Simulation summary

With PET-OMAD-S (machine-learned potential), we obtain for orthorhombic Al$_3$N$_2$P (Imm2, No. 44) an E$_f$ of -1.0 eV per atom.

Calculations on orthorhombic Na$_6$BiTeF (Cmcm, No. 63) with r²SCAN yield an E$_f$ of -1.2 eV per atom.

Calculations on AlCu (P-6m2) with PBE yield an E$_f$ of -0.1 eV per atom. In experiments on AlCu (η2, C2/m), the formation enthalpy is -39.9 kJ/mol.

Calculations on trigonal CsAl(SeO$_4$)$_2$ (P$\bar{3}$, No. 147) with r²SCAN yield an E$_f$ of -1.5 eV per atom.

Calculations on trigonal ordered Cd$_{0.5}$Zn$_{0.5}$Se (P3m1, No. 156) with PBEsol yield an E$_f$ of -0.6 eV per atom.

With optB88-vdW, we obtain for LaAlSi (P-6m2) an E$_f$ of -0.7 eV per atom.

Calculations on orthorhombic Rb$_2$ICl$_2$ (Cmmm, No. 65) with PBE yield an E$_f$ of -1.6 eV per atom.

With PBE, we obtain for orthorhombic VZrTi$_2$N$_2$ (Amm2, No. 38) (remark: doubtful: it includes the strain energy of another functional's geometry) an E$_f$ of -1.3 eV per atom.

Calculations on rhombohedral La$_2$Ni$_6$Be$_{11}$ (R$\bar{3}$m, No. 166) with r²SCAN yield an E$_f$ of -0.2 eV per atom.

Calculations on cubic LuAlF$_6$ (Fm$\bar{3}$m, No. 225) with r²SCAN yield an E$_f$ of -4.1 eV per atom.

With PBE, we obtain for trigonal Pu$_7$Mg$_5$B$_6$ (P31m, No. 157) an E$_f$ of -0.2 eV per atom.

With PET-OMAD-S (machine-learned potential), we obtain for wurtzite AlAs (P63mc) an E$_f$ of -0.4 eV per atom. Measurements on AlAs (F-43m) find a formation enthalpy of -116.32 kJ/mol (298.15 K).

Calculations on La2H5 (P63/mmc) with r²SCAN+rVV10 yield an E$_f$ of -0.7 eV per atom.

With r²SCAN, we obtain for BaAg2S2 (I41/amd) an E$_f$ of -1.1 eV per atom.

Calculations on orthorhombic GeTe (Cmc2$_1$, No. 36) with r²SCAN+rVV10 yield an E$_f$ of 0.0 eV per atom. When GeTe (R3m) is measured, the formation enthalpy is -33.4 kJ/mol (298 K).

With r²SCAN, we obtain for monoclinic YInGa$_2$N$_4$ (Cm, No. 8) an E$_f$ of -0.5 eV per atom.

With HSEsol, we obtain for tetragonal AgBr$_2$ (I$\bar{4}$, No. 82) an E$_f$ of -0.2 eV per atom.

Calculations on monoclinic Mg(SCN)$_2$ (Pm, No. 6) with r²SCAN yield an E$_f$ of -0.2 eV per atom.

Calculations on rock-salt MgS (Fm$\bar{3}$m, No. 225) with PBE yield an E$_f$ of -1.4 eV per atom. Measurements on it find a formation enthalpy of -351.6 kJ/mol (298 K).

Calculations on hexagonal CsMgCl$_3$ (P6$_3$/mmc, No. 194) with r²SCAN yield an E$_f$ of -2.3 eV per atom.

With PBEsol, we obtain for a sheet of SnReS4 (remark: doubtful: it includes the strain energy of another functional's geometry) an E$_f$ of -0.3 eV per atom.

Calculations on orthorhombic LaCuC$_2$ (Amm2, No. 38) with r²SCAN+rVV10 yield an E$_f$ of -0.1 eV per atom.

With r²SCAN, we obtain for tetragonal MnGaAl (P4/nmm, No. 129) an E$_f$ of -0.2 eV per atom.

With r²SCAN+U, we obtain for Bi2MnFeO6 (Pc) an E$_f$ of -1.6 eV per atom.